DFT results

CaLa2Fe3C6 (Amm2), u: 7.8, j: 0.92, double counting: fixed, bands: r2scan, kelvin: 600 by r²SCAN+DMFT at 600 K with U = 7.8 eV, J = 0.92 eV and a fixed double counting => magnetic-ion contribution to the states at the poorer edge of the DMFT gap (0 if there is no gap or a wide band sets it) 0.00 %
full-Heusler Co2TiSn, j: 0.4, double counting: fixed, bands: pbesol, kelvin: 600 by PBEsol+DMFT at 600 K with J = 0.4 eV and a fixed double counting => magnetic-ion contribution to the states at the poorer edge of the DMFT gap (0 if there is no gap or a wide band sets it) 0.00 %
Hg1 Mn2 Ti3 (No. 123) by PBEsol+DMFT at 600 K with a fixed double counting => magnetic-ion contribution to the states at the poorer edge of the DMFT gap (0 if there is no gap or a wide band sets it) 0.00 %
C2 Ge2 Ta1 Ti3 (No. 156) by r²SCAN+DMFT at 600 K with a fixed double counting => magnetic-ion contribution to the states at the poorer edge of the DMFT gap (0 if there is no gap or a wide band sets it) 0.00 %
Cu2 Ni1 S4 Sn1 (No. 42), double counting: fixed, bands: r2scan, kelvin: 600 by r²SCAN+DMFT at 600 K with a fixed double counting => magnetic-ion contribution to the states at the poorer edge of the DMFT gap (0 if there is no gap or a wide band sets it) 0.00 %
Co3 Fe1 Rh4 Si4 (No. 6), double counting: fixed, bands: r2scan, kelvin: 600 by r²SCAN+DMFT at 600 K with a fixed double counting => magnetic-ion contribution to the states at the poorer edge of the DMFT gap (0 if there is no gap or a wide band sets it) 0.00 %
Co1 Pd5 Si2 (No. 81) by r²SCAN+DMFT at 600 K with a fixed double counting => magnetic-ion contribution to the states at the poorer edge of the DMFT gap (0 if there is no gap or a wide band sets it) 0.00 %
Co4 La1 Ru1 (No. 187), double counting: fixed, bands: r2scan, kelvin: 600 by r²SCAN+DMFT at 600 K with a fixed double counting => magnetic-ion contribution to the states at the poorer edge of the DMFT gap (0 if there is no gap or a wide band sets it) 0.00 %
Lu4Zr2MnCo9Si2 (P-3m1), double counting: fixed, bands: pbesol, kelvin: 600 by PBEsol+DMFT at 600 K with a fixed double counting => magnetic-ion contribution to the states at the poorer edge of the DMFT gap (0 if there is no gap or a wide band sets it) 0.00 %
Mn1 Ru3 (No. 194), double counting: fixed, bands: pbesol, kelvin: 600 by PBEsol+DMFT at 600 K with a fixed double counting => magnetic-ion contribution to the states at the poorer edge of the DMFT gap (0 if there is no gap or a wide band sets it) 0.00 %
Ni4Pd4Ag (I4/mmm), double counting: fixed, bands: r2scan, kelvin: 600 by r²SCAN+DMFT at 600 K with a fixed double counting => magnetic-ion contribution to the states at the poorer edge of the DMFT gap (0 if there is no gap or a wide band sets it) 0.00 %
Fe1 Hf1 Si1 (No. 189), double counting: fixed, kelvin: 600 by r²SCAN+DMFT at 600 K with a fixed double counting => magnetic-ion contribution to the states at the poorer edge of the DMFT gap (0 if there is no gap or a wide band sets it) 0.00 %